Crystal; Space group; Theory; Curie temperature [K]; Mean field temperature [K]; Curie Weiss temperature [K]; Magnon bandwidth [meV]; Spin wave stiffness [meV Å²]; Exchange stiffness [pJ/m]
monoclinic Ca2YTcO6; P21/c; r2SCAN meta-GGA; 50; 92; 92; 74; 41; 0.25